Calculated properties

| Compound | Symmetry | Functional | Bulk modulus [GPa] |
|---|---|---|---|
| Zr2NbCd3 | P4/mmm, #123 | r2SCAN | 89 |
| Ca3ZrZn4 | P4/mmm | r2SCAN | 49 |